Calculated properties

According to r2SCAN, Ca₂Cl₂HgO₂ (space group C2/m, no. 12) has an elastic constant (C46) of -4.7 GPa.
At the r2SCAN level, InIrMg₃ (space group P2₁/m, no. 11) shows an elastic constant (C46) of 4.3 GPa.
At the r2SCAN level, Ba₅N₆Ti₂ (space group P-1, no. 2) shows an elastic constant (C45) of 6.3 GPa, an elastic constant (C46) of -5.6 GPa and an elastic constant (C56) of 1.9 GPa.
At the r2SCAN+rVV10 level, Pd4Te3Br4 (space group P-1) shows an elastic constant (C44) of 7.3 GPa, an elastic constant (C55) of 8.7 GPa, an elastic constant (C66) of 6.8 GPa, an elastic constant (C14) of -3.0 GPa, an elastic constant (C15) of 0.2 GPa and an elastic constant (C16) of -1.0 GPa.
According to r2SCAN, NbSiZr (space group Pnma, no. 62) has an elastic constant (C44) of 111 GPa, an elastic constant (C55) of 77.5 GPa and an elastic constant (C66) of 117 GPa.
According to r2SCAN, AgAu₂Mg₄Rh (space group R-3m, no. 166) has an elastic constant (C11) of 165 GPa, an elastic constant (C12) of 70.3 GPa, an elastic constant (C13) of 55.0 GPa, an elastic constant (C33) of 166 GPa, an elastic constant (C44) of 30.6 GPa and an elastic constant (C14) of -23.9 GPa.
According to r2SCAN, Mn3Co3Ga2 (space group Pmmm) has an elastic constant (C11) of 175 GPa, an elastic constant (C12) of 98.0 GPa, an elastic constant (C13) of 39.9 GPa, an elastic constant (C22) of 142 GPa, an elastic constant (C23) of 107 GPa and an elastic constant (C33) of 147 GPa.
At the r2SCAN level, Ca4AlP (space group P2/c) shows an elastic constant (C44) of 12.6 GPa, an elastic constant (C55) of 15.4 GPa, an elastic constant (C66) of 16.8 GPa, an elastic constant (C15) of 1.3 GPa, an elastic constant (C25) of 3.6 GPa and an elastic constant (C35) of 7.1 GPa.
At the r2SCAN level, CuLi₂Sb (space group F-43m, no. 216) shows an elastic constant (C11) of 81.9 GPa, an elastic constant (C12) of 45.0 GPa and an elastic constant (C44) of 65.2 GPa.
At the r2SCAN+rVV10 and PBEsol+U level, Mg3MnTe4 (space group P-4m2) shows an elastic constant (C11) of 60.2 GPa, an elastic constant (C12) of 24.1 GPa, an elastic constant (C13) of 34.5 GPa, an elastic constant (C33) of 49.9 GPa, an elastic constant (C44) of 18.0 GPa and an elastic constant (C66) of 7.7 GPa.
According to r2SCAN, Bi₂In₈Zn (space group Immm, no. 71) has an elastic constant (C11) of 51.7 GPa, an elastic constant (C12) of 31.0 GPa, an elastic constant (C13) of 38.1 GPa, an elastic constant (C22) of 46.2 GPa, an elastic constant (C23) of 31.6 GPa and an elastic constant (C33) of 56.5 GPa.
According to r2SCAN, B₇Ho₃W (space group Cmcm, no. 63) has an elastic constant (C11) of 362 GPa, an elastic constant (C12) of 95.5 GPa, an elastic constant (C13) of 87.4 GPa, an elastic constant (C22) of 336 GPa, an elastic constant (C23) of 94.9 GPa and an elastic constant (C33) of 410 GPa.